{"formula": "BiAlTeO6", "sg": "P-31c", "case": "holes", "xc": "HSE06 with spin–orbit coupling", "(S²σ/τ)_max at T = 600 K [×10¹⁰ W/(m K² s)]": 32, "(S²σ/τ)_max at T = 900 K [×10¹⁰ W/(m K² s)]": 52}
{"formula": "Tl3VS4", "sg": "I-43m", "case": "electrons", "xc": "r2SCAN with spin–orbit coupling", "(S²σ/τ)_max at T = 300 K [×10¹⁰ W/(m K² s)]": 25, "(S²σ/τ)_max at T = 600 K [×10¹⁰ W/(m K² s)]": 37, "(S²σ/τ)_max at T = 900 K [×10¹⁰ W/(m K² s)]": 41}
{"formula": "HfZrGe2O8", "sg": "I-4m2", "case": "electrons", "xc": "r2SCAN with spin–orbit coupling", "(S²σ/τ)_max at T = 300 K [×10¹⁰ W/(m K² s)]": 5.1, "(S²σ/τ)_max at T = 600 K [×10¹⁰ W/(m K² s)]": 14, "(S²σ/τ)_max at T = 900 K [×10¹⁰ W/(m K² s)]": 24}
{"formula": "Cu2MgSiSe3S", "sg": "Cm", "case": "electrons", "xc": "HSE06 with spin–orbit coupling", "(PF/τ)_max (300 K, abs(S) ≥ 100 μV/K) [×10¹⁰ W/(m K² s)]": 1.8, "(PF/τ)_max (600 K, abs(S) ≥ 100 μV/K) [×10¹⁰ W/(m K² s)]": 4.8}